## trigonal Ba3 Bi2 (P-3m1)
SevenNet-0 (machine-learned potential) results
V/N: 48.2 Å³ per atom

## orthorhombic As2 In5 Sb3 (Imm2), -4.5% biaxial strain in the (001) plane
BEEF-vdW results
V/N: 32.8 Å³ per atom

## rhombohedral Ga1 N2 Y1 (R-3m)
DFT (r2SCAN) results
V/N: 12.0 Å³ per atom

## rhombohedral Mg1 O2 Zn1 (R-3m), -0.8% uniaxial strain along [0001]
MACE-MPA-0 (machine-learned potential) results
V/N: 9.9 Å³ per atom